| Crystal | Symmetry | Functional | Volume of the unit cell [Å³] | Number of atoms in the cell |
|---|---|---|---|---|
| hexagonal diamond Si | P6$_{3}$/mmc | DFT (PBE) | 81.71 | 4 |